{"compound": "Nb12IrPt3 intermetallic", "space_group": "#47", "system": "193Ir Mössbauer spectrum", "method": "DFT (r2SCAN)", "isomeric shift of iridium referred to Ir metal [mm/s]": 1.69}
{"compound": "BaRhIrSb2", "space_group": "I-4m2", "system": "193Ir Mössbauer spectrum", "method": "r2SCAN+rVV10", "isomeric shift of iridium referred to Ir metal [mm/s]": -0.82}
{"compound": "LaIr4Zn8 intermetallic", "space_group": "#139", "system": "193Ir Mössbauer spectrum", "method": "DFT (r2SCAN)", "isomeric shift of iridium referred to Ir metal [mm/s]": -0.25}
{"compound": "cesium rubidium iridium fluoride (CsRb2IrF6)", "space_group": "#59", "system": "193Ir Mössbauer spectrum", "method": "DFT (r2SCAN)", "isomeric shift of iridium referred to Ir metal [mm/s]": -3.02}